[MACE-MPA-0 (machine-learned potential)] Mn2AlB2 MAB phase in Cmmm: conventional cell volume (Z = 2) = 90.41 Å³
[r2SCAN meta-GGA] BeGaB in F-43m, cubic: conventional cell volume = 123.2 Å³, number of formula units Z = 4
[SevenNet-l3i5 (machine-learned potential)] lautite (CuAsS): conventional cell volume (12 atoms) = 238.3 Å³
[OFR2] Hf4GaGeSi2 in P-6m2, hexagonal: conventional cell volume (Z = 1) = 155.6 Å³